DFT results

| formula | space group | theory | remark | energy of mixing from Ba2LaRuO6 and Ba2LaRuS6 in the Fm-3m structure [meV/atom] |
|---|---|---|---|---|
| Ba2LaRuS3O3 | Fmm2 | HISS | doubtful: it includes the strain energy of another functional's geometry | 65.48 |